Formula; Symmetry; System; Theory; Remark; Unpaired electron count excluding 4f shells at charge +3; Unpaired electron count excluding 4f shells at charge +2; Unpaired electron count excluding 4f shells at charge +1; Unpaired electron count excluding 4f shells at charge -2; Unpaired electron count excluding 4f shells at charge -3
NaDySe2; R-3m; Dy vacancy; r2SCAN+rVV10 with HSE06 band edges; further charges may be stable; 0.00; 1; 0.00; 1; 0.00